Computed values

According to PBEsol, YTaS4 (space group P2/c, #13) has a density of 5.231 g/cm³, a mean distance to the nearest neighbour of 2.436 Å, a lattice constant a of 6.178 Å, a lattice constant b of 6.538 Å, a lattice constant c of 6.443 Å and a β of the conventional cell of 103.8 °. At the PBEsol level, Sr2CaNiSi (space group P-6m2, #187) (wavelength: 633, thickness: 10) shows a mean absorption of a small sphere in water from 400 to 700 nm of 48.6 μm² per μm³, a mean absorption of a small sphere in water from 700 to 1350 nm of 9.7 μm² per μm³ and a mean ε2 of the transitions between bands from 800 to 2500 nm of 27.8. According to rev-vdW-DF2, SrPbTe2 (space group R-3m, #166) has a volume of 36.0 Å³/atom. At the PBEsol level, benitoite-type BaSi4O9 shows a volume of 12.3 Å³/atom. According to r²SCAN, NaClF2 (space group C2/m, #12) has a density of 2.48 g/cm³ and a cohesive energy of 2.77 eV/atom. At the WC level, HfZrN2 (space group P-6m2) (remark: doubtful) shows a mean Fermi velocity of 4.771 10⁵ m/s. According to r2SCAN+rVV10, CuB9N9I (space group P-6, #174) has a volume of 11.2 Å³/atom. At the PBEsol level, Cd3SnTe4 (space group P4/mmm) (remark: without LO-TO splitting) shows a highest zone-center phonon of 129 cm-1. According to the filling of voids (a learned potential's choice of filling), Gd4SbSe3 (space group I4/mmm) has a F atoms taken up per formula unit of 4. At the r2SCAN+U level, Mn2VO3(PO4) (space group Cm, #8) shows a density of 3.81 g/cm³ and an energy above competing phases of -12 meV/atom. At the r2SCAN+rVV10 level, SrBiS2Br (space group Pnma, #62) shows a density of 5.27 g/cm³, an energy above competing phases of 24 meV/atom and a cohesive energy of 3.86 eV/atom. According to r2SCAN+rVV10, NbSCl2 (space group C2, #5) has a density of 3.49 g/cm³, an energy above competing phases of 152 meV/atom and a cohesive energy of 4.45 eV/atom. At the r²SCAN level, Lu2ZnTiO6 (space group R3, #146) shows a volume of 11.9 Å³/atom. At the PBEsol level, SrAlSiH (space group P3m1, #156) shows an elastic constant C33 of 59.62 GPa, an elastic constant C44 of 45.25 GPa, a Poisson's ratio (Hill average) of 0.185, a longitudinal speed of sound in a polycrystal of 5.898 km/s, a transverse speed of sound in a polycrystal of 3.666 km/s and an elastic Debye temperature of 456.3 K. At the r²SCAN level, CsPt3TlPb3 (space group R-3m, #166) shows a volume of 32.5 Å³/atom. According to PBEsol, cubic ReO3 (space group Pm-3m) (at 15 GPa) has a lowest optical phonon at the zone centre (negative if imaginary) of 359.6 cm⁻¹.